Simulation summary

Hf₂FePd (space group P4/mmm, No. 123) by r2SCAN meta-GGA → magnetic transition temperature from mean-field theory (MFT) 644 K, TCW 476 K, energy width of the spin-wave spectrum 295 meV
Sr3ScV2O9 (space group P-3m1) by r2SCAN meta-GGA → magnetic transition temperature from mean-field theory (MFT) 395 K, TCW 395 K, energy width of the spin-wave spectrum 643 meV
ScZr₂Ga₂ (space group P4/mbm, No. 127) by r2SCAN meta-GGA → magnetic transition temperature from mean-field theory (MFT) 115 K, TCW 114 K, energy width of the spin-wave spectrum 340 meV
Sc5Pt (space group C2/m) by r2SCAN meta-GGA → magnetic transition temperature from mean-field theory (MFT) 323 K, TCW 323 K, energy width of the spin-wave spectrum 276 meV
Sr₂Mn₂Si₂C (space group C2/m, No. 12) by r2SCAN meta-GGA → magnetic transition temperature from mean-field theory (MFT) 1880 K, TCW 705 K, energy width of the spin-wave spectrum 600 meV
Mg2ScMoO6 (space group P1) by r2SCAN+U → magnetic transition temperature from mean-field theory (MFT) 11 K, TCW 0.61 K